Computed values

According to DFT-PBEsol, CoNi3Ga4Ge4 in I-42m (-3.6% uniaxial strain along [110]) has a lowest zone-center optical phonon frequency (negative if imaginary) of 84.42 cm⁻¹.